Simulation summary

According to DFT-HSE06, the (101) SrCu4Sn2 surface in I4/mcm (14.0 Å thick film) has a density of states within about 0.2 eV of the Fermi level of 0.284 states/eV per atom.
According to DFT-r2SCAN, Ca3Zn2O5 in Pmn2_1 has a density of 4.21 g/cm³ and a cohesive energy of 4.89 eV/atom.
According to DSH, CsLiZnO2 in I-4m2 has a theoretical band gap of 5.74 eV.
At the DFT-HSE06 level, C substituting for N (site 7 of 7) in In3GaAl3N7 in Cm (1 in 21) shows a theoretical widest gap near the Fermi level of 1.196 eV, a theoretical gap between filled and empty levels of 1.196 eV, a net spin moment of the cell of 1 μB and a largest spin moment on one atom of 0.406 μB.
According to optB88-vdW, La2Cu2Cd in Immm has a density of states within about 0.2 eV of the Fermi level of 0.888 states/eV per atom.
At the MACE-MPA-0 (machine-learned potential) level, Cs2LaRuO6 in Fm-3m shows a volume of 16.7 Å³/atom.
According to r2SCAN+rVV10, I4/mmm MoSi2(001) on P-4m2 InGaSb2(001) [zincblende (100)] (remark: this method failed a lab check: work of separation) has a work of separation of 1.42 J/m².
According to DFT-r2SCAN, Tb4HgS2 in R-3m (remark: 4f moments left out; the magnetic order is undecided) has a net moment of 0.09 μB/atom.
At the DFT-r2SCAN level, ZrGe in Fm-3m shows a shear modulus of 53.1 GPa, a Young's modulus of 138 GPa, a Poisson ratio of 0.30, a density of 6.65 g/cm³, a hydrostatic bulk modulus of 116 GPa and a universal anisotropy index of 2.3.
According to r2SCAN+U, MnPO4 in Pnma has a percent change of axes for 1 percent of volume (a) of 0.32, a percent change of axes for 1 percent of volume (b) of 0.28 and a percent change of axes for 1 percent of volume (c) of 0.41.
According to DFT-HSE06, S(Cl) (site 2 of 2) in Rb4AuICl2 in P2/m (1 out of 8) has a theoretical widest gap near the Fermi level of 2.435 eV, a theoretical gap between filled and empty levels of 1.245 eV and a net spin moment of the cell of 1 μB.
At the PBE0 level, the Sn(Ga)–H(i) pair in monoclinic Ga2O3 shows a transition level above valence band (+2/0) of 4.35 eV.